Computed values

With r2SCAN meta-GGA, we obtain for MgZn2Te3 (magnesium zinc telluride) (Cc) a unit cell volume of 725.3 Å³ and a number of formula units Z of 4.
Calculations on TaNbOs8 (P4/m) with r2SCAN meta-GGA yield a unit cell volume of 148.4 Å³, a number of formula units Z of 1 and a volume per atom of 14.84 Å³.
Calculations on ordered Hf0.5Ti0.5O2 (P2_1) with MACE-MPA-0+D3(BJ) (machine-learned potential) yield a unit cell volume of 126.8 Å³, a number of atoms in the cell of 12 and a volume per atom of 10.57 Å³.
Calculations on 2H-CuGaO2 with rVV10 yield a unit cell volume (8 atoms) of 92.58 Å³.
Calculations on LiBO2 (P2_1/c) with vdW-DF3-opt2 yield a unit cell volume of 146.6 Å³ and a number of formula units Z of 4.
Calculations on TlNaNiF4 (thallium sodium nickel fluoride) (I4mm) with SevenNet-0 (machine-learned potential) yield a unit cell volume of 226.7 Å³ and a number of formula units Z of 2.
Calculations on SrSiN2 (P2_1/c) with GGA-PBE yield a unit cell volume of 226.1 Å³, a number of formula units Z of 4 and a volume per atom of 14.13 Å³.
With r2SCAN meta-GGA, we obtain for La6Sn3O2 (I4/mmm) a unit cell volume (22 atoms) of 643.9 Å³.
With GGA-PBEsol, we obtain for SrTaB4 (P6/mmm) a unit cell volume (6 atoms) of 65.49 Å³.
With DFT-LDA, we obtain for Ba2AuAs (barium gold arsenide) (R3m) a unit cell volume (hexagonal axes, 12 atoms) of 418.9 Å³.
With vdW-DF2, we obtain for K2ZnSnSeTe3 (Cm) a unit cell volume of 618.1 Å³ and a number of atoms in the cell of 16.
Calculations on Ti3Co3GeSi2 (P-6) with PW91 yield a unit cell volume (Z = 1) of 120.1 Å³.